Simulation summary

VO3 (C2/m, #12), (001) facet, terminated by O over O, from the bulk band edges; HSE; surface ionization potential (IP): 8.62 eV
Mn2Ti3V(PO4)6 (P1); r2SCAN+U; mean net atomic charge of Mn from Bader analysis: 1.63 e; mean net atomic charge of Ti from Bader analysis: 2.38 e; mean net atomic charge of V from Bader analysis: 2.09 e; mean net atomic charge of P from Bader analysis: 3.91 e; mean net atomic charge of O from Bader analysis: -1.50 e
NaZnHP2O7 (P-1, #2); HSE; calculated minimum vertical gap between the valence and conduction bands: 6.91 eV; calculated band gap including spin-orbit coupling: 6.80 eV
Ti2TaV3C4 (P-3m1, #164); r2SCAN+rVV10; density of states N(E) averaged over approximately E_F ± 0.2 eV: 0.451 states/eV per atom; spin polarisation near the Fermi level: 19.63 %; maximum local spin moment: 0.842 Bohr magnetons
V4WMn (P2/m); r²SCAN; log-log slope of magnetic moment versus volume: 4.51
Rb3(B12H12)I (R-3m, #166); r²SCAN; mean net atomic charge of Rb from Bader analysis: 0.87 e; mean net atomic charge of B from Bader analysis: 0.50 e; mean net atomic charge of H from Bader analysis: -0.66 e; mean net atomic charge of I from Bader analysis: -0.78 e
HfTi2AlN (P4/mmm); r²SCAN; DOS at E_F with SOC: 0.54 per eV per atom; cohesive energy with SOC: 5.74 eV atom⁻¹
Mg5ZnAl2 (Cmcm, #63); r²SCAN; mean atomic volume: 19.9 Å³ per atom
Cs2Zn3O4 (Ibam, #72); r2SCAN with spin–orbit coupling; spin-splitting energy ΔE (VB): 0.00 meV; VB spin-splitting coefficient α: 0.00 eV Å; energy separation of the spin-split conduction bands: 0.00 meV; linear spin-splitting coefficient of the conduction band: 0.00 eV Å
Ni(BF4)F (C2/c, #15); r2SCAN+U; mean force-constant self-term for Ni: 233 N/m; mean force-constant self-term for B: 581 N/m; mean force-constant self-term for F: 213 N/m
CaRu2As2 (I4/mmm, #139), electron transport; HSE06 with spin–orbit coupling; 900 K Seebeck coefficient when doped to 1e+18 carriers per cubic centimeter: -2 μV/K; 900 K Seebeck coefficient when doped to 1e+19 carriers per cubic centimeter: -2 μV/K; 900 K Seebeck coefficient when doped to 1e+20 carriers per cubic centimeter: -2 μV/K; 900 K Seebeck coefficient when doped to 1e+21 carriers per cubic centimeter: -2 μV/K
VFe4Ge (C2/m, #12); r²SCAN; electric field gradient V_zz at V: 2.90 ×10²¹ V/m²; V-site field-gradient asymmetry parameter: 0.04; absolute value of the nuclear quadrupole coupling constant of vanadium: 3.65 MHz; frequency of the uppermost V NQR line: 0.782 MHz; electric field gradient V_zz at Ge: 4.91 ×10²¹ V/m²; Ge-site field-gradient asymmetry parameter: 0.40